Pt2AgAu in P2/m; r²SCAN; shortest center-to-vertex distance in the Ag coordination polyhedron 2.803 Å; longest Ag bond length in the first coordination shell 2.878 Å